Computed values

Formula  Symmetry  Theory  Remark  Result
AgAuSe  C2/m  r2SCAN meta-GGA  -  cell volume V 275.9 Å³; number of atoms in the cell 12
Cd₂Mn₃Fe₂S₈  Cm  r²SCAN+rVV10  -  unit cell volume (Z = 2) 657.3 Å³
GaAlB2As4  Amm2  r2SCAN meta-GGA  -  cell volume 288.8 Å³; number of formula units Z 2
Sc2HfIn3  P4/mmm  r²SCAN+D3(BJ)-ATM  -  conventional cell volume 129.5 Å³; number of atoms in the cell 6; volume per atom 21.58 Å³
AuPbTeF  P4/nmm  DFT (PBEsol)  -  unit-cell volume 172.1 Å³; number of formula units Z 2
Zn₃S₂Se  C222  PBE+D3(BJ)  -  cell volume 220.9 Å³; number of formula units Z 2
NbRu₂  P6̄m2  DFT (PBEsol)  -  conventional cell volume (Z = 2) 88.01 Å³; volume per atom 14.67 Å³
GaAlNAs  Pmm2  PBE+D3(BJ)  -  cell volume V (Z = 1) 64.62 Å³; volume per atom 16.16 Å³
bcc Cr  -  DFT (PBEsol)  doubtful  unit cell volume (2 atoms) 22.29 Å³
InGa  Pm-3m  SevenNet-0 (machine-learned potential)  -  unit cell volume 47.34 Å³; number of formula units Z 1
HoPaO₄  P4/mmm  r2SCAN meta-GGA  -  conventional cell volume (Z = 1) 76.26 Å³
Ti₄Rh₄As₃P  Pm  HSE06 hybrid DFT  -  volume of the conventional unit cell 172.7 Å³; number of formula units Z 1
Mn2Os(CN)6  P-31m  r2SCAN meta-GGA  -  volume of the conventional unit cell (15 atoms) 212.7 Å³; volume per atom 14.18 Å³
tetragonal Ruddlesden-Popper Sr₃Hf₂O₇  -  r2SCAN meta-GGA  -  unit cell volume 352.7 Å³; number of formula units Z 2
Cs₃SnTe  P6₃/mmc  DFT (PBE)  -  conventional cell volume (10 atoms) 729.6 Å³
SrPa₂Pt₃P₃  P6̄m2  r2SCAN meta-GGA  -  unit-cell volume (9 atoms) 180.0 Å³
Hf₄Zn₃Ga  Pmmm  r2SCAN meta-GGA  -  unit cell volume (Z = 1) 142.2 Å³; volume per atom 17.78 Å³
Zr₂CdAl  P4/mmm  DFT-LDA  -  cell volume 75.74 Å³; number of formula units Z 1; volume per atom 18.93 Å³
Sc₃GaC  Pm3̄m  r2SCAN meta-GGA  -  unit cell volume 89.10 Å³; number of atoms in the cell 5
Ge-III  -  PET-OMat-S (machine-learned potential)  -  volume of the conventional unit cell (12 atoms) 260.0 Å³; volume per atom 21.67 Å³
RbKPdSe₂  Imm2  r²SCAN+rVV10  -  unit cell volume (Z = 2) 277.3 Å³
VPS3  C2/m  r2SCAN meta-GGA  -  cell volume 405.8 Å³; number of atoms in the cell 20
NaBeN  Cmce  r2SCAN meta-GGA  -  conventional cell volume (Z = 8) 259.0 Å³; volume per atom 10.79 Å³
Mg₃In₃Ge₂  Pm  DFT (PBE)  -  conventional cell volume 182.7 Å³; number of formula units Z 1